First-principles data

With r2SCAN meta-GGA, we obtain for LiPtF6 (R-3, no. 148) a ΔH_f of -1.9 eV per atom.
Calculations on LuMgSn2 (P4/nmm, no. 129) with HSE06 hybrid DFT yield a ΔH_f of -0.4 eV per atom.
With r²SCAN+rVV10, we obtain for P4O6 (P21/m) a ΔH_f of -1.6 eV per atom. In the lab, it shows a formation enthalpy of -1640.1 kJ/mol (derived using P4O10 formation enthalpy of -2983.1 kJ/mol).
Calculations on Ni6IrCo (P4/mmm, no. 123) with r2SCAN meta-GGA yield a ΔH_f of 0.0 eV per atom.